Within r2SCAN, BaCu2V2O8 (P-1) is found to have a net moment of 0.00 μB/formula unit.
Within r2SCANh, Sr15NiGe16O48 (Imm2) (remark: the magnetic order is undecided) is found to have a net moment of 2.00 μB/formula unit.
Within r2SCAN+rVV10, NaU<sub>2</sub>Br<sub>6</sub> (P-3) is found to have a net moment of 7.00 μB/formula unit.
Within HSE06, Tl2CeP2S7 (P21/c) is found to have a net moment of 1.00 μB/formula unit.
Cu2HgSnTe3S (Cm) was studied in r2SCAN+rVV10, where its net moment equals 0.00 μB/formula unit.
Within r2SCAN, SmHO (F-43m) (remark: 4f moments left out) is found to have a net moment of 0.00 μB/formula unit.
Within r2SCAN, Fe<sub>6</sub>GaB<sub>2</sub> (Immm) is found to have a net moment of 14.38 μB/formula unit.
Within r2SCAN+rVV10, BaMgIr (P4/nmm) is found to have a net moment of 0.00 μB/formula unit.
Within r2SCAN, Y3Mg2Cd (P-3m1) is found to have a net moment of 0.00 μB/formula unit.
Within PBEsol, L10 CoPt is found to have a net moment of 2.34 μB/formula unit.
Within r2SCAN+rVV10, tantalum trisulphide (TaS<sub>3</sub>) (P2<sub>1</sub>/m) is found to have a net moment of 0.00 μB/formula unit.
Tl2Sr2O5 (Cmc21) was studied in r2SCAN, where its net moment equals 0.00 μB/formula unit.